| crystal | symmetry | case | method | frequency below which heat is carried in 100 nm grains (50%) [cm-1] | frequency below which heat is carried in 100 nm grains (90%) [cm-1] |
|---|---|---|---|---|---|
| CuAuS4 | P2/c | at 600 K | r2SCAN | 48 | 83 |